First-principles data

r2SCAN+SOC gives electrons in Cu6SnWS8 (space group F-43m) (remark: The undoped crystal's own electrons and holes change the coefficient by 10 μV/K or more up to 10¹⁸ per cm³ at 900 K, and the second set's often at heavier doping and lower temperature too. Those values hang on the gap, and on giving electrons and holes the same relaxation time. r2SCAN usually makes a gap too narrow. HSE06 gives these bands a gap of 1.60 eV) a 300 K Seebeck coefficient when doped to 1e+18 carriers per cubic centimeter of -302 uV/K, a 300 K Seebeck coefficient when doped to 1e+19 carriers per cubic centimeter of -130 uV/K, a 300 K Seebeck coefficient when doped to 1e+20 carriers per cubic centimeter of -42 uV/K and a 300 K Seebeck coefficient when doped to 1e+21 carriers per cubic centimeter of -49 uV/K. HSE06+SOC gives n-type carriers in K2NaInP2 (space group Ibam) a 300 K Seebeck coefficient when doped to 1e+18 carriers per cubic centimeter of -282 uV/K, a 300 K Seebeck coefficient when doped to 1e+19 carriers per cubic centimeter of -112 uV/K and a 300 K Seebeck coefficient when doped to 1e+20 carriers per cubic centimeter of -37 uV/K. r2SCAN+SOC gives hole carriers in SrInAsO (space group P6_3mc) a 300 K Seebeck coefficient when doped to 1e+18 carriers per cubic centimeter of 401 uV/K, a 300 K Seebeck coefficient when doped to 1e+19 carriers per cubic centimeter of 215 uV/K, a 300 K Seebeck coefficient when doped to 1e+20 carriers per cubic centimeter of 90 uV/K and a 300 K Seebeck coefficient when doped to 1e+21 carriers per cubic centimeter of 42 uV/K. r2SCAN+SOC gives holes in C26H32N4O8Zn (space group P-1) (remark: The holes are so heavy that they may hop rather than move in bands, which the calculation assumes) a 300 K Seebeck coefficient when doped to 1e+18 carriers per cubic centimeter of 696 uV/K, a 300 K Seebeck coefficient when doped to 1e+19 carriers per cubic centimeter of 497 uV/K, a 300 K Seebeck coefficient when doped to 1e+20 carriers per cubic centimeter of 297 uV/K and a 300 K Seebeck coefficient when doped to 1e+21 carriers per cubic centimeter of 71 uV/K. r2SCAN+SOC predicts that electrons in Ca2Ga2Se2S3 (space group P-3m1) has a 300 K Seebeck coefficient when doped to 1e+18 carriers per cubic centimeter of -303 uV/K, a 300 K Seebeck coefficient when doped to 1e+19 carriers per cubic centimeter of -132 uV/K and a 300 K Seebeck coefficient when doped to 1e+20 carriers per cubic centimeter of -27 uV/K. r2SCAN+SOC predicts that holes in ZrRhSb (space group F-43m) (remark: The undoped crystal's own electrons and holes change the coefficient by 10 μV/K or more up to 10¹⁸ per cm³ at 900 K, and the second set's often at heavier doping and lower temperature too. Those values hang on the gap, and on giving electrons and holes the same relaxation time. HSE06 gives these bands a gap of 1.49 eV) has a 300 K Seebeck coefficient when doped to 1e+18 carriers per cubic centimeter of 518 uV/K, a 300 K Seebeck coefficient when doped to 1e+19 carriers per cubic centimeter of 323 uV/K, a 300 K Seebeck coefficient when doped to 1e+20 carriers per cubic centimeter of 152 uV/K and a 300 K Seebeck coefficient when doped to 1e+21 carriers per cubic centimeter of 56 uV/K. HSE06+SOC gives n-type carriers in Cu2BeSnSe4 (space group I-4) a 300 K Seebeck coefficient when doped to 1e+18 carriers per cubic centimeter of -264 uV/K, a 300 K Seebeck coefficient when doped to 1e+19 carriers per cubic centimeter of -132 uV/K and a 300 K Seebeck coefficient when doped to 1e+20 carriers per cubic centimeter of -72 uV/K. r2SCAN+SOC predicts that n-type carriers in Hf2ZrNiPd3As4 (space group Pm) (remark: The undoped crystal's own electrons and holes change the coefficient by 10 μV/K or more up to 10²¹ per cm³ at 300 K, up to 10²¹ at 600 K and up to 10²¹ at 900 K, and the second set's often at heavier doping and lower temperature too. Those values hang on the overlap, and on giving electrons and holes the same relaxation time. r2SCAN can close a real gap. HSE06 gives these bands no gap) has a 300 K Seebeck coefficient when doped to 1e+18 carriers per cubic centimeter of -5 uV/K, a 300 K Seebeck coefficient when doped to 1e+19 carriers per cubic centimeter of -6 uV/K, a 300 K Seebeck coefficient when doped to 1e+20 carriers per cubic centimeter of -10 uV/K and a 300 K Seebeck coefficient when doped to 1e+21 carriers per cubic centimeter of -23 uV/K. r2SCAN+SOC gives electrons in Cu2MgSiSe2S2 (space group Fmm2) a 300 K Seebeck coefficient when doped to 1e+18 carriers per cubic centimeter of -310 uV/K, a 300 K Seebeck coefficient when doped to 1e+19 carriers per cubic centimeter of -134 uV/K and a 300 K Seebeck coefficient when doped to 1e+20 carriers per cubic centimeter of -39 uV/K. HSE06+SOC gives electrons in Rb2PtCl6 (space group Fm-3m) a 300 K Seebeck coefficient when doped to 1e+18 carriers per cubic centimeter of -539 uV/K, a 300 K Seebeck coefficient when doped to 1e+19 carriers per cubic centimeter of -343 uV/K, a 300 K Seebeck coefficient when doped to 1e+20 carriers per cubic centimeter of -160 uV/K and a 300 K Seebeck coefficient when doped to 1e+21 carriers per cubic centimeter of -43 uV/K. HSE06+SOC gives n-type carriers in Ca3LaRhO6 (space group R-3c) a 300 K Seebeck coefficient when doped to 1e+18 carriers per cubic centimeter of -778 uV/K, a 300 K Seebeck coefficient when doped to 1e+19 carriers per cubic centimeter of -580 uV/K, a 300 K Seebeck coefficient when doped to 1e+20 carriers per cubic centimeter of -382 uV/K and a 300 K Seebeck coefficient when doped to 1e+21 carriers per cubic centimeter of -185 uV/K. HSE06+SOC predicts that electrons in BeCN2 (space group I-42d) has a 300 K Seebeck coefficient when doped to 1e+18 carriers per cubic centimeter of -542 uV/K, a 300 K Seebeck coefficient when doped to 1e+19 carriers per cubic centimeter of -346 uV/K, a 300 K Seebeck coefficient when doped to 1e+20 carriers per cubic centimeter of -163 uV/K and a 300 K Seebeck coefficient when doped to 1e+21 carriers per cubic centimeter of -55 uV/K. r2SCAN+SOC predicts that n-type carriers in Ag2PO3F (space group C2/c) has a 300 K Seebeck coefficient when doped to 1e+18 carriers per cubic centimeter of -399 uV/K, a 300 K Seebeck coefficient when doped to 1e+19 carriers per cubic centimeter of -209 uV/K and a 300 K Seebeck coefficient when doped to 1e+20 carriers per cubic centimeter of -67 uV/K. r2SCAN+SOC gives n-type carriers in Sb2Te5 (space group C2/m) (remark: The undoped crystal's own electrons and holes change the coefficient by 10 μV/K or more up to 10¹⁹ per cm³ at 600 K and up to 10¹⁹ at 900 K, and the second set's often at heavier doping and lower temperature too. Those values hang on the gap, and on giving electrons and holes the same relaxation time. r2SCAN usually makes a gap too narrow. HSE06 gives these bands a gap of 0.49 eV) a 300 K Seebeck coefficient when doped to 1e+18 carriers per cubic centimeter of -361 uV/K, a 300 K Seebeck coefficient when doped to 1e+19 carriers per cubic centimeter of -177 uV/K and a 300 K Seebeck coefficient when doped to 1e+20 carriers per cubic centimeter of -60 uV/K. HSE06+SOC gives hole carriers in Mg2ZnTe3 (space group Cc) a 300 K Seebeck coefficient when doped to 1e+18 carriers per cubic centimeter of 512 uV/K, a 300 K Seebeck coefficient when doped to 1e+19 carriers per cubic centimeter of 316 uV/K, a 300 K Seebeck coefficient when doped to 1e+20 carriers per cubic centimeter of 141 uV/K and a 300 K Seebeck coefficient when doped to 1e+21 carriers per cubic centimeter of 38 uV/K. r2SCAN+SOC predicts that electrons in K2CuP (space group Cmcm) has a 300 K Seebeck coefficient when doped to 1e+18 carriers per cubic centimeter of -403 uV/K, a 300 K Seebeck coefficient when doped to 1e+19 carriers per cubic centimeter of -213 uV/K, a 300 K Seebeck coefficient when doped to 1e+20 carriers per cubic centimeter of -72 uV/K and a 300 K Seebeck coefficient when doped to 1e+21 carriers per cubic centimeter of -31 uV/K.